Crystal; Space group; Theory; Result
Pt2Hf8N7; R-3m; r2SCAN; unit cell volume (hexagonal axes, Z = 3) 650.2 Å³
Mg2PdIn2; P4/mmm; r²SCAN+rVV10; "conventional cell volume 604.2 Å³; number of formula units Z 6"
SrMnSi2O6; I4/m; r²SCAN+U; unit cell volume (Z = 4) 526.0 Å³
K4MnMo3O12; P1; r²SCAN+U; "cell volume V 704.8 Å³; number of atoms in the cell 40"
Cs2ScAgF6; Fm-3m; r2SCAN; "unit-cell volume 723.4 Å³; number of formula units Z 4"
Sr2AgCuBi2; Amm2; PET-OMat-S (machine-learned potential); cell volume V (Z = 2) 356.9 Å³
HfTi2Cr2N5; R3m; r2SCAN; "unit cell volume (hexagonal axes, 30 atoms) 290.8 Å³; volume per atom 9.692 Å³"
rock-salt silver(I) chloride; Fm-3m; r2SCAN; "volume of the unit cell 170.2 Å³; number of formula units Z 4; volume per atom 21.27 Å³"